Computed values

r2SCAN run on Ni₃Sn (001) surface [Pmmn], top layer Sn, then Ni finished: electron work function = 4.70 eV
r2SCAN run on Ca₅InAl₂ (110) surface [I4/mcm], top layer Al, then Ca₄Al₂ finished: electron work function = 3.75 eV
HSE06 run on Cu₇Al₆ (101̄1) surface [R3̄m], 8.3 Å slab finished: electron work function = 4.59 eV
r2SCAN run on WMo₂O₆ (001) surface [P4₂/mnm], 12.1 Å slab finished: electron work function = 3.47 eV